DFT results

DFT (r2SCAN) run on AgCu3Pd4 [No. 123] finished: real part of the dielectric function at 633 nm = -7.7, imaginary part of the dielectric function at 633 nm = 18
DFT (r2SCAN) run on Ba2Pt3Zn6 [P-62m] finished: real part of the dielectric function at 633 nm = -9.7, imaginary part of the dielectric function at 633 nm = 16
DFT (r2SCAN) run on Ti4TaCo [Cmmm] finished: real part of the dielectric function at 633 nm = 2.8, imaginary part of the dielectric function at 633 nm = 24
DFT (r2SCAN) run on Ba5LaO6 [No. 12] finished: real part of the dielectric function at 633 nm = 1.7, imaginary part of the dielectric function at 633 nm = 0.22